Simulation summary

NiMnTi2O6 (space group R3) (at 300 K) was studied in r2SCAN+U, where its phonon frequency at which cumulative κ$_{lat}$ reaches 50% of the total equals 76 cm⁻¹ and its phonon frequency at which cumulative κ$_{lat}$ reaches 90% of the total equals 198 cm⁻¹.
Within DFT-r2SCAN, Cr$_{2}$N (space group P-31m) (at 600 K) is found to have a phonon frequency at which cumulative κ$_{lat}$ reaches 50% of the total of 122 cm⁻¹ and a phonon frequency at which cumulative κ$_{lat}$ reaches 90% of the total of 212 cm⁻¹.
Within DFT-r2SCAN, MgZnGe$_{2}$O$_{6}$ (space group C2/c) (at 300 K) is found to have a phonon frequency at which cumulative κ$_{lat}$ reaches 50% of the total of 65 cm⁻¹ and a phonon frequency at which cumulative κ$_{lat}$ reaches 90% of the total of 234 cm⁻¹.
Within DFT-r2SCAN, cubic CeO$_{2}$ (at 600 K) is found to have a phonon frequency at which cumulative κ$_{lat}$ reaches 50% of the total of 135 cm⁻¹ and a phonon frequency at which cumulative κ$_{lat}$ reaches 90% of the total of 346 cm⁻¹.
IrSb$_{3}$S$_{6}$ (space group P2$_{1}$/m) (at 600 K) was studied in r2SCAN+rVV10, where its phonon frequency at which cumulative κ$_{lat}$ reaches 50% of the total equals 53 cm⁻¹ and its phonon frequency at which cumulative κ$_{lat}$ reaches 90% of the total equals 112 cm⁻¹.
NaLa6OsI12 (space group R-3) (at 300 K) was studied in r2SCAN+rVV10, where its phonon frequency at which cumulative κ$_{lat}$ reaches 50% of the total equals 16 cm⁻¹ and its phonon frequency at which cumulative κ$_{lat}$ reaches 90% of the total equals 63 cm⁻¹.
RbPrSe$_{2}$ (space group R-3m) (at 300 K) was studied in r2SCAN+rVV10, where its phonon frequency at which cumulative κ$_{lat}$ reaches 50% of the total equals 53 cm⁻¹ and its phonon frequency at which cumulative κ$_{lat}$ reaches 90% of the total equals 107 cm⁻¹.
Within r2SCAN+U, MoO(SO4) (space group P-1) (at 300 K) is found to have a phonon frequency at which cumulative κ$_{lat}$ reaches 50% of the total of 52 cm⁻¹.